When the (001) surface of Bi$_{3}$AsS$_{6}$ in P2$_{1}$/m, No. 11 (terminated by S over Bi, from the bulk band edges) is calculated with r²SCAN+rVV10, the surface ionization potential is 5.5 eV.